Crystal & Space group & Functional & Result \\
\hline
orthorhombic silver indium sulfide & - & r²SCAN & unit cell volume 394.6 Å³; number of atoms in the cell 16 \\
Fr$_{2}$TiH$_{6}$ & P$\bar{3}$m1, no. 164 & HSE06 & unit cell volume 183.2 Å³; number of formula units Z 1 \\
hafnium indium carbide MAX phase & P6$_{3}$/mmc, no. 194 & LDA & unit cell volume (Z = 2) 134.0 Å³ \\
Ba2RhZnN & P4/mmm & r2SCAN+rVV10 & unit cell volume (Z = 1) 124.2 Å³ \\
Ag$_{2}$GaBSe$_{3}$S & P1, no. 1 & HSE06 & unit cell volume 169.8 Å³; number of atoms in the cell 8 \\
Zr$_{4}$S$_{7}$Te & R3m, no. 160 & PBEsol & unit cell volume (hexagonal axes) 848.1 Å³; number of formula units Z 3 \\
Cu$_{2}$WO$_{6}$ & Fddd, no. 70 & r²SCAN & unit cell volume (144 atoms) 1663 Å³ \\
zinc-blende AlAs & F-43m & PBE+D3 & unit cell volume 184.5 Å³; number of atoms in the cell 8 \\
YScS$_{4}$ & P$\bar{1}$, no. 2 & BEEF-vdW & unit cell volume 259.8 Å³; number of atoms in the cell 12 \\
Cs$_{3}$RbO$_{2}$ & R$\bar{3}$m, no. 166 & SevenNet-l3i5+D3(BJ) (machine-learned potential) & unit cell volume (hexagonal axes) 1218 Å³; number of formula units Z 6 \\
Sc$_{2}$CuGa$_{8}$ & P4/mmm, no. 123 & r²SCAN & unit cell volume 184.0 Å³; number of atoms in the cell 11 \\
ReTcTe$_{4}$ & P$\bar{1}$, no. 2 & r2SCAN+rVV10 & unit cell volume (12 atoms) 308.2 Å³; volume per atom 25.68 Å³ \\
PbMgBiH & P4/nmm, no. 129 & LDA & unit cell volume 177.5 Å³; number of atoms in the cell 8 \\
silver pyrosilicate (Ag$_{6}$Si$_{2}$O$_{7}$) & P2/c, no. 13 & r²SCAN & unit cell volume 402.7 Å³; number of formula units Z 2 \\
ScPt5As & P4/mmm & HISS & unit cell volume 111.4 Å³; number of atoms in the cell 7 \\
Ca$_{3}$SeTe$_{2}$ & P$\bar{3}$m1, no. 164 & LDA & unit cell volume (Z = 1) 167.7 Å³; volume per atom 27.95 Å³ \\
Ag$_{2}$BeGeSe$_{4}$ & I$\bar{4}$, no. 82 & r²SCAN & unit cell volume 368.2 Å³; number of atoms in the cell 16 \\
Ti$_{4}$Hf$_{2}$Ir$_{4}$Co$_{2}$AlGa$_{3}$ & Fmm2, no. 42 & r²SCAN & unit cell volume (64 atoms) 951.0 Å³; volume per atom 14.86 Å³ \\
IrPt & R-3m & r²SCAN & unit cell volume (hexagonal axes, 6 atoms) 88.73 Å³ \\
VAsP & C2/m, no. 12 & PET-OMAD-S (machine-learned potential) & unit cell volume (12 atoms) 174.8 Å³ \\
SnGeS$_{3}$ & P$\bar{3}$1m, no. 162 & LDA & unit cell volume (Z = 2) 214.9 Å³ \\
Ti$_{6}$Ga$_{2}$C & P$\bar{3}$m1, no. 164 & r²SCAN & unit cell volume 135.5 Å³; number of atoms in the cell 9; volume per atom 15.06 Å³ \\
RuPd4Pt5 & P4/mmm & r²SCAN & unit cell volume (Z = 1) 149.2 Å³; volume per atom 14.92 Å³ \\
Zr6GaSb2 & P-62m & BEEF-vdW & unit cell volume (9 atoms) 199.5 Å³; volume per atom 22.17 Å³ \\